Calculated properties

monoclinic Zn3K2O4 (C2/c, no. 15); HSE06 (remark: or more); smallest HSE06 direct gap between the first and second conduction bands near the band edge: 3 eV